Calculated properties

GGA-PBEsol predicts that WMoRh2 (Cmmm, No. 65) has a lowest optical phonon at the zone centre (negative if imaginary) of 89.74 cm⁻¹, an electron-phonon coupling constant λ of 0.336 and an electrons' mean free path at 300 K of 13.03 nm.

GGA-PBEsol predicts that GaAlAsBi (Pmc21) has a lowest optical phonon at the zone centre (negative if imaginary) of 32.18 cm⁻¹, a mean lattice thermal conductivity at 300 K of 8.530 W/(m K) and a mean lattice thermal conductivity at 300 K with a single isotope of each element of 8.566 W/(m K).

r2SCAN meta-GGA predicts that Cs3As (Fm-3m) has a lowest optical phonon at the zone centre (negative if imaginary) of 46.88 cm⁻¹.

HSE06 hybrid DFT gives FeCoNi2 (P4/mmm, No. 123) a lowest optical phonon at the zone centre (negative if imaginary) of 198.2 cm⁻¹.

GGA-PBEsol gives Mg2Zn4S3Te3 (P3m1, No. 156) a lowest optical phonon at the zone centre (negative if imaginary) of 24.26 cm⁻¹, a mean lattice thermal conductivity at 300 K of 4.690 W/(m K), a lattice thermal conductivity across the c axis at 300 K of 5.742 W/(m K) and a mean lattice thermal conductivity at 300 K with a single isotope of each element of 4.833 W/(m K).

r2SCAN meta-GGA predicts that BaRhZn2 (R-3m, No. 166) has a lowest optical phonon at the zone centre (negative if imaginary) of 51.82 cm⁻¹.

rVV10 predicts that tetragonal CHN (at 4.5 GPa) has a lowest optical phonon at the zone centre (negative if imaginary) of 298.7 cm⁻¹.

PET-OMat-S (machine-learned potential) gives Nb2WCN2 (Amm2, No. 38) (+3% [010]/[001] shear strain) a lowest optical phonon at the zone centre (negative if imaginary) of 154.0 cm⁻¹.

PET-OMat-S (machine-learned potential) predicts that Pd2AgCu3 (P4/mmm, No. 123) has a lowest optical phonon at the zone centre (negative if imaginary) of 97.85 cm⁻¹.

r2SCAN meta-GGA gives HfS (hafnium monosulfide) (P6_3/mmc, No. 194) a lowest optical phonon at the zone centre (negative if imaginary) of 122.1 cm⁻¹.

r²SCAN+D3(BJ) gives laitakarite (Bi4Se3) (-1.5% [1-100] uniaxial strain) a lowest optical phonon at the zone centre (negative if imaginary) of 23.06 cm⁻¹.

GGA-PBEsol predicts that Ag2Cr2TiSe6 (P-31m, No. 162) has a lowest optical phonon at the zone centre (negative if imaginary) of 18.41 cm⁻¹.

HSE06 hybrid DFT gives Sc2RuAg2 (I4/mmm, No. 139) a lowest optical phonon at the zone centre (negative if imaginary) of 108.6 cm⁻¹.

r²SCAN+rVV10 gives SnTiO3 (P2_1/m, No. 11) a lowest optical phonon at the zone centre (negative if imaginary) of 51.80 cm⁻¹.

GGA-PBEsol gives W2CoRh (Pmm2, No. 25) a lowest optical phonon at the zone centre (negative if imaginary) of 85.26 cm⁻¹, an electron-phonon coupling constant λ of 0.494 and an electrons' mean free path at 300 K of 5.688 nm.

r2SCAN meta-GGA gives Sr2Au2NiO2Se2 (I4/mmm) (on the lattice of Sr2Ag2NiO2Se2) (remark: doubtful) a lowest optical phonon at the zone centre (negative if imaginary) of -64.89 cm⁻¹.